Calculated properties

DFT (r2SCAN) gives Y4TeS3 in P63/mmc a colour CIELAB (L*) of 83, a colour CIELAB (a*) of -1, a colour CIELAB (b*) of 36 and a colour CIELAB (C*) of 36.
DFT (r2SCAN) predicts that SrPd2PtAs in P4/nmm has a colour CIELAB (L*) of 76, a colour CIELAB (a*) of -1, a colour CIELAB (b*) of 7 and a colour CIELAB (C*) of 7.
DFT (r2SCAN) gives RhIr<sub>2</sub>Zn in C2/m a colour CIELAB (L*) of 87, a colour CIELAB (a*) of 2, a colour CIELAB (b*) of 4 and a colour CIELAB (C*) of 4.
DFT (r2SCAN) gives La<sub>4</sub>Al in I4/m a colour CIELAB (L*) of 87, a colour CIELAB (a*) of -1, a colour CIELAB (b*) of 0.00 and a colour CIELAB (C*) of 1.
DFT (r2SCAN) predicts that La2Pd4ZnSi3 in P-4m2 has a colour CIELAB (L*) of 76, a colour CIELAB (a*) of 0.00, a colour CIELAB (b*) of 7 and a colour CIELAB (C*) of 7.
DFT (r2SCAN) predicts that Ti<sub>4</sub>MoC<sub>4</sub> in I4/m has a colour CIELAB (L*) of 74, a colour CIELAB (a*) of 1, a colour CIELAB (b*) of 1 and a colour CIELAB (C*) of 2.
DFT (r2SCAN) predicts that TiNb2Ir5 in Pbam has a colour CIELAB (L*) of 80, a colour CIELAB (a*) of 1, a colour CIELAB (b*) of -2 and a colour CIELAB (C*) of 2.
DFT (r2SCAN) gives La<sub>3</sub>RhPd<sub>2</sub>In<sub>3</sub> in P-62m a colour CIELAB (L*) of 75, a colour CIELAB (a*) of 0.00, a colour CIELAB (b*) of 0.00 and a colour CIELAB (C*) of 1.
DFT (r2SCAN) predicts that HfTa<sub>2</sub>Rh<sub>5</sub> in Pbam has a colour CIELAB (L*) of 79, a colour CIELAB (a*) of 2, a colour CIELAB (b*) of 0.00 and a colour CIELAB (C*) of 2.
DFT (r2SCAN) gives La2RuIr3 in P63/mmc a colour CIELAB (L*) of 82, a colour CIELAB (a*) of 1, a colour CIELAB (b*) of 2 and a colour CIELAB (C*) of 2.
DFT (r2SCAN) predicts that LuNiSn in Pnma has a colour CIELAB (L*) of 73, a colour CIELAB (a*) of 4, a colour CIELAB (b*) of 4 and a colour CIELAB (C*) of 6.
DFT (r2SCAN) gives InGa<sub>2</sub>Sn<sub>2</sub> in P4/mbm a colour CIELAB (L*) of 95, a colour CIELAB (a*) of 0.00, a colour CIELAB (b*) of 0.00 and a colour CIELAB (C*) of 1.
DFT (r2SCAN) predicts that Ca<sub>2</sub>NiGa<sub>3</sub> in Cm has a colour CIELAB (L*) of 80, a colour CIELAB (a*) of -1, a colour CIELAB (b*) of 2 and a colour CIELAB (C*) of 3.
DFT (r2SCAN) predicts that CaZn<sub>2</sub>Al<sub>6</sub> in P4/mmm has a colour CIELAB (L*) of 90, a colour CIELAB (a*) of 1, a colour CIELAB (b*) of -1 and a colour CIELAB (C*) of 1.
DFT (r2SCAN) predicts that ScPd<sub>7</sub>Te<sub>2</sub> in I4/mmm has a colour CIELAB (L*) of 81, a colour CIELAB (a*) of 0.00, a colour CIELAB (b*) of 5 and a colour CIELAB (C*) of 5.
DFT (r2SCAN) gives ZrTi<sub>2</sub> in Cmcm a colour CIELAB (L*) of 81, a colour CIELAB (a*) of -1, a colour CIELAB (b*) of 0.00 and a colour CIELAB (C*) of 1.
DFT (r2SCAN) predicts that Sr<sub>2</sub>Zn<sub>2</sub>In<sub>3</sub> in Cmcm has a colour CIELAB (L*) of 82, a colour CIELAB (a*) of -2, a colour CIELAB (b*) of -1 and a colour CIELAB (C*) of 2.
DFT (r2SCAN) gives MgZr3Ir4 in R-3m a colour CIELAB (L*) of 70, a colour CIELAB (a*) of 7, a colour CIELAB (b*) of -3 and a colour CIELAB (C*) of 8.
DFT (r2SCAN) gives VMn<sub>2</sub>Rh in P4/mmm a colour CIELAB (L*) of 76, a colour CIELAB (a*) of -1, a colour CIELAB (b*) of -3 and a colour CIELAB (C*) of 3.
DFT (r2SCAN) predicts that Ba<sub>2</sub>Ga<sub>5</sub>Ge<sub>3</sub> in Ibam has a colour CIELAB (L*) of 79, a colour CIELAB (a*) of -1, a colour CIELAB (b*) of -4 and a colour CIELAB (C*) of 4.
DFT (r2SCAN) gives HfCoP in Pnma a colour CIELAB (L*) of 76, a colour CIELAB (a*) of 3, a colour CIELAB (b*) of 4 and a colour CIELAB (C*) of 5.
DFT (r2SCAN) gives Zr3Ag2In4 in C2/m a colour CIELAB (L*) of 72, a colour CIELAB (a*) of 3, a colour CIELAB (b*) of 0.00 and a colour CIELAB (C*) of 3.
DFT (r2SCAN) predicts that Zr<sub>5</sub>Ga<sub>2</sub>Sb<sub>2</sub> in Cmce has a colour CIELAB (L*) of 73, a colour CIELAB (a*) of -1, a colour CIELAB (b*) of 4 and a colour CIELAB (C*) of 4.
DFT (r2SCAN) gives V<sub>5</sub>Cr<sub>4</sub>Ir in P4/mmm a colour CIELAB (L*) of 80, a colour CIELAB (a*) of 0.00, a colour CIELAB (b*) of -2 and a colour CIELAB (C*) of 2.
DFT (r2SCAN) gives B2CuNi6 in Immm, #71 a colour CIELAB (L*) of 83, a colour CIELAB (a*) of 1, a colour CIELAB (b*) of 3 and a colour CIELAB (C*) of 3.
DFT (r2SCAN) predicts that Mg<sub>4</sub>Ru<sub>2</sub>GeSi in P-6m2 has a colour CIELAB (L*) of 75, a colour CIELAB (a*) of 1, a colour CIELAB (b*) of 6 and a colour CIELAB (C*) of 6.
DFT (r2SCAN) gives YPdP in P6<sub>3</sub>/mmc a colour CIELAB (L*) of 74, a colour CIELAB (a*) of -5, a colour CIELAB (b*) of 7 and a colour CIELAB (C*) of 9.
DFT (r2SCAN) gives CuGaAl<sub>6</sub> in P4/mmm a colour CIELAB (L*) of 93, a colour CIELAB (a*) of 0.00, a colour CIELAB (b*) of -1 and a colour CIELAB (C*) of 1.
DFT (r2SCAN) predicts that Ni9SiSb2 in P4/mmm has a colour CIELAB (L*) of 83, a colour CIELAB (a*) of 1, a colour CIELAB (b*) of 11 and a colour CIELAB (C*) of 11.
DFT (r2SCAN) predicts that Au<sub>2</sub>Al<sub>2</sub>Bi in I4/mmm has a colour CIELAB (L*) of 87, a colour CIELAB (a*) of 1, a colour CIELAB (b*) of 1 and a colour CIELAB (C*) of 1.
DFT (r2SCAN) predicts that holmium dodecaboride in Fm-3m has a colour CIELAB (L*) of 63, a colour CIELAB (a*) of -2, a colour CIELAB (b*) of -5 and a colour CIELAB (C*) of 6.
DFT (r2SCAN) predicts that CaNiAs in P63/mmc has a colour CIELAB (L*) of 70, a colour CIELAB (a*) of 6, a colour CIELAB (b*) of 1 and a colour CIELAB (C*) of 6.